First-principles data

* Fe3PdN (space group Pm-3m, #221): r2SCAN meta-GGA permittivity at 633 nm (ε1) 4.1, permittivity at 633 nm (ε2) 16